First-principles data

[r2SCAN] MgB (Fmmm) (remark: elastically unstable): single-crystal elastic constant C11 = 301 GPa, single-crystal elastic constant C12 = 28.4 GPa, single-crystal elastic constant C13 = 16.2 GPa, single-crystal elastic constant C22 = 281 GPa, single-crystal elastic constant C23 = 6.2 GPa, single-crystal elastic constant C33 = 188 GPa
[r2SCAN] Ta5Al (Cmmm): single-crystal elastic constant C44 = 97.9 GPa, single-crystal elastic constant C55 = 98.7 GPa, single-crystal elastic constant C66 = 43.0 GPa
[r²SCAN+rVV10] C30H28N2O14Zn3 (P-1): single-crystal elastic constant C44 = 13.7 GPa, single-crystal elastic constant C55 = 14.7 GPa, single-crystal elastic constant C66 = 9.5 GPa, single-crystal elastic constant C14 = -1.2 GPa, single-crystal elastic constant C15 = -1.5 GPa, single-crystal elastic constant C16 = -4.4 GPa
[r2SCAN] Y5Ge2B8 (P4/mbm): single-crystal elastic constant C11 = 315 GPa, single-crystal elastic constant C12 = 66.9 GPa, single-crystal elastic constant C13 = 49.9 GPa, single-crystal elastic constant C33 = 204 GPa, single-crystal elastic constant C44 = 93.0 GPa, single-crystal elastic constant C66 = 114 GPa
[r2SCAN] RuS3O9 (Cc): single-crystal elastic constant C46 = -3.6 GPa
[r2SCAN] WNiRu2 (P4/mmm): single-crystal elastic constant C11 = 482 GPa, single-crystal elastic constant C12 = 186 GPa, single-crystal elastic constant C13 = 258 GPa, single-crystal elastic constant C33 = 445 GPa, single-crystal elastic constant C44 = 215 GPa, single-crystal elastic constant C66 = 201 GPa
[r2SCAN] Sr3Au4In2 (C2/m): single-crystal elastic constant C44 = 20.8 GPa, single-crystal elastic constant C55 = 22.3 GPa, single-crystal elastic constant C66 = 19.9 GPa, single-crystal elastic constant C15 = -4.1 GPa, single-crystal elastic constant C25 = -9.9 GPa, single-crystal elastic constant C35 = -6.9 GPa
[r2SCAN] In3Sn (P4/mmm) (remark: elastically unstable): single-crystal elastic constant C11 = 40.5 GPa, single-crystal elastic constant C12 = 51.9 GPa, single-crystal elastic constant C13 = 42.2 GPa, single-crystal elastic constant C33 = 48.5 GPa, single-crystal elastic constant C44 = 10.7 GPa, single-crystal elastic constant C66 = 3.2 GPa
[r2SCAN] CoRhS4 (P21/c): single-crystal elastic constant C44 = 70.1 GPa, single-crystal elastic constant C55 = 71.7 GPa, single-crystal elastic constant C66 = 72.2 GPa, single-crystal elastic constant C15 = -8.7 GPa, single-crystal elastic constant C25 = -1.5 GPa, single-crystal elastic constant C35 = 4.2 GPa
[r²SCAN+U] NiB2O4 (nickel(II) metaborate) (C2/c): single-crystal elastic constant C11 = 369 GPa, single-crystal elastic constant C12 = 130 GPa, single-crystal elastic constant C13 = 109 GPa, single-crystal elastic constant C22 = 323 GPa, single-crystal elastic constant C23 = 150 GPa, single-crystal elastic constant C33 = 471 GPa
[r2SCAN] RhAu2Zn6 (C2/m): single-crystal elastic constant C46 = 6.5 GPa
[r2SCAN] Ni5Si3 (Cmmm): single-crystal elastic constant C44 = 70.3 GPa, single-crystal elastic constant C55 = 107 GPa, single-crystal elastic constant C66 = 118 GPa
[r2SCAN] SrAl2SiO3N2 (P212121): single-crystal elastic constant C44 = 68.2 GPa, single-crystal elastic constant C55 = 62.2 GPa, single-crystal elastic constant C66 = 82.2 GPa
[r2SCAN] Ba2LaAg5S6 (C2/m): single-crystal elastic constant C44 = 16.0 GPa, single-crystal elastic constant C55 = 22.0 GPa, single-crystal elastic constant C66 = 28.6 GPa, single-crystal elastic constant C15 = 7.6 GPa, single-crystal elastic constant C25 = -1.9 GPa, single-crystal elastic constant C35 = 11.9 GPa
[r²SCAN+U] BaMoOF4 (Pbcm): single-crystal elastic constant C44 = 30.9 GPa, single-crystal elastic constant C55 = 24.3 GPa, single-crystal elastic constant C66 = 22.7 GPa
[r²SCAN+rVV10] Hg3(BO3)2 (mercury(II) orthoborate) (R-3c): single-crystal elastic constant C11 = 140 GPa, single-crystal elastic constant C12 = 61.4 GPa, single-crystal elastic constant C13 = 41.1 GPa, single-crystal elastic constant C33 = 36.8 GPa, single-crystal elastic constant C44 = 13.5 GPa, single-crystal elastic constant C14 = 10.1 GPa